First-principles data

| formula | space group | functional | remark | result |
|---|---|---|---|---|
| WRuIrCo | Pmmm | HSE06 hybrid DFT | - | unit cell volume (Z = 1) 52.69 Å³ |
| Cs3La3Si2Cl4 | Cc | PET-OMat-S+D3(BJ) (machine-learned potential) | - | unit cell volume 1786 Å³; number of formula units Z 4 |
| MgFeF6 | R-3 | GGA-PBEsol | - | cell volume V (hexagonal axes, Z = 3) 299.4 Å³ |
| WOS2 | C2221 | r2SCAN+D4 | - | cell volume 362.2 Å³; number of formula units Z 4; volume per atom 22.64 Å³ |
| MgPtCuIn | F-43m | DFT-LDA | - | unit cell volume (16 atoms) 249.7 Å³ |
| FeRu | Fd-3m | PET-OMat-S (machine-learned potential) | not the ground state | unit cell volume (Z = 16) 413.0 Å³; volume per atom 12.91 Å³ |
| AuInGa2O6 | P-1 | r2SCAN meta-GGA | - | cell volume V (Z = 4) 448.8 Å³ |
| Na3LiH4Se4 | P2 | PET-OMAD-S (machine-learned potential) | - | cell volume V 270.3 Å³; number of atoms in the cell 12 |
| BaAg2TiSe4 | P2 | r2SCAN meta-GGA | - | unit cell volume 240.2 Å³; number of formula units Z 1 |
| Ga3As2Sb | P3m1 | GGA-PBE | - | unit cell volume (Z = 1) 158.0 Å³ |
| wurtzite BeTe | - | GGA-PBEsol | - | cell volume (Z = 2) 88.13 Å³ |
| WC-type HfS | - | GGA-PBEsol | - | unit cell volume 33.42 Å³; number of formula units Z 1 |